Simulation summary

crystal & space group & method & result \\
\hline
KCaPu2Br8 & P2/m & r2SCAN+rVV10 & formation energy relative to the convex hull 49 meV/atom; E$_{coh}$ 3.87 eV per atom; N(E$_F$) 0.43 per eV per atom; unrenormalised electronic heat capacity coefficient 12.2 mJ/(mol K²); theoretical density 4.73 g/cm^3; E$_{form}$ (SOC) -1.954 eV per atom \\
In1 N1 Y1 Zr2 & P4/mmm, tetragonal & DFT-r2SCAN & formation energy relative to the convex hull 99 meV/atom; E$_{coh}$ 5.54 eV per atom; N(E$_F$) 0.72 per eV per atom; unrenormalised electronic heat capacity coefficient 8.50 mJ/(mol K²); theoretical density 6.81 g/cm^3 \\
Ca1 La1 Se4 Y2 & P2/m, monoclinic & r2SCAN+rVV10 & formation energy relative to the convex hull 22 meV/atom; E$_{coh}$ 5.40 eV per atom; N(E$_F$) 0.43 per eV per atom; unrenormalised electronic heat capacity coefficient 8.08 mJ/(mol K²); theoretical density 5.55 g/cm^3 \\
Ca3 O12 Ti4 Y1 & Pm, monoclinic & r2SCAN+U & formation energy relative to the convex hull 0.0 meV/atom; N(E$_F$) 0.16 per eV per atom; unrenormalised electronic heat capacity coefficient 7.4 mJ/(mol K²); theoretical density 4.38 g/cm^3 \\
MnCoNiSb & F-43m & DFT-r2SCAN & formation energy relative to the convex hull 171 meV/atom; E$_{coh}$ 3.90 eV per atom; N(E$_F$) 0.58 per eV per atom; unrenormalised electronic heat capacity coefficient 5.44 mJ/(mol K²); theoretical density 8.79 g/cm^3; E$_{form}$ (SOC) -0.110 eV per atom \\
Hf5 Ir1 Mn4 & P4/mmm, tetragonal & DFT-r2SCAN & formation energy relative to the convex hull 120 meV/atom; E$_{coh}$ 5.42 eV per atom; N(E$_F$) 0.71 per eV per atom; unrenormalised electronic heat capacity coefficient 16.8 mJ/(mol K²); theoretical density 13.06 g/cm^3; E$_{form}$ (SOC) -0.249 eV per atom \\
ZrTa2Fe3 & P4/mmm & DFT-r2SCAN & formation energy relative to the convex hull 83 meV/atom; E$_{coh}$ 5.98 eV per atom; N(E$_F$) 0.48 per eV per atom; unrenormalised electronic heat capacity coefficient 6.78 mJ/(mol K²); theoretical density 11.46 g/cm^3; E$_{form}$ (SOC) -0.059 eV per atom \\
Ag2 Ba6 Zn1 & Immm, orthorhombic & DFT-r2SCAN & formation energy relative to the convex hull 29 meV/atom; E$_{coh}$ 2.30 eV per atom; N(E$_F$) 0.62 per eV per atom; unrenormalised electronic heat capacity coefficient 13.23 mJ/(mol K²); theoretical density 4.66 g/cm^3 \\
Al1 Fe8 Hf2 Nb1 & R3m, rhombohedral & DFT-r2SCAN & formation energy relative to the convex hull 31 meV/atom; E$_{coh}$ 5.19 eV per atom; N(E$_F$) 0.55 per eV per atom; unrenormalised electronic heat capacity coefficient 15.6 mJ/(mol K²); theoretical density 9.29 g/cm^3; E$_{form}$ (SOC) -0.186 eV per atom \\
Br5 Na2 Sn1 & Cmcm, orthorhombic & r2SCAN+rVV10 & formation energy relative to the convex hull 94 meV/atom; E$_{coh}$ 2.84 eV per atom; N(E$_F$) 0.23 per eV per atom; unrenormalised electronic heat capacity coefficient 4.40 mJ/(mol K²); theoretical density 3.54 g/cm^3; E$_{form}$ (SOC) -1.197 eV per atom \\
Cs2 O12 Pa1 U3 & R$\bar{3}$m, rhombohedral & DFT-r2SCAN & formation energy relative to the convex hull 10 meV/atom; E$_{coh}$ 6.53 eV per atom; N(E$_F$) 0.60 per eV per atom; unrenormalised electronic heat capacity coefficient 25.4 mJ/(mol K²); theoretical density 6.59 g/cm^3; E$_{form}$ (SOC) -3.340 eV per atom \\
Ge2 Ir1 Ni1 Sr2 & Ibam, orthorhombic & r2SCAN+rVV10 & formation energy relative to the convex hull 32 meV/atom; E$_{coh}$ 4.66 eV per atom; N(E$_F$) 0.44 per eV per atom; unrenormalised electronic heat capacity coefficient 6.30 mJ/(mol K²); theoretical density 6.54 g/cm^3; E$_{form}$ (SOC) -0.570 eV per atom \\